DFT results

DD-RSH-CAM run on CaGe4O9 [C2], Ca on Ge's site, site 4c at 0.22 0.29 0.32 finished: (+/2+) CTL above the VBM = 2.56 eV, (+/2+) CTL below the CBM = 4.59 eV, (-/+) CTL above the VBM = 3.02 eV, (-/+) CTL below the CBM = 4.13 eV, (2-/-) CTL above the VBM = 3.30 eV, (2-/-) CTL below the CBM = 3.84 eV
r2SCAN+rVV10 with HSE06 band edges run on dehydroxylated pyrophyllite (Al2Si4O11) [P-1], fluorine substitutional on oxygen (F_O), Wyckoff position 1a (0, 0, 0) (remark: further charges may be stable) finished: (-/+) CTL above the VBM = 4.85 eV, (-/+) CTL below the CBM = 1.27 eV